Task: estimate the r2SCAN result for AsCV2 MAX phase (spin-orbit: if heavy).
Answer: minimum over directions of the phonon-limited resistivity ρ at 300 K (r2SCAN, with SOC correction if any) 22.08 μΩ·cm, resistivity anisotropy ρ_max/ρ_min (r2SCAN, with any spin-orbit correction) 1.58, phonon contribution to the electrical resistivity at 77 K (Ziman formula) 2.05 μΩ·cm, d ln ρ_e-ph/dT at T = 300 K (r2SCAN, SOC-corrected where applicable) 0.439 % per K, Drude momentum relaxation time of electrons at 300 K in r2SCAN, with any spin-orbit coupling correction included 10.0 fs and plasma frequency (r2SCAN, with any SOC correction) 4.10 eV

Q: What does r2SCAN give for intermetallic ScPdGa (Pnma)?
A: The minimum over directions of the phonon-limited resistivity ρ at 300 K (r2SCAN, with SOC correction if any) is 36.68 μΩ·cm.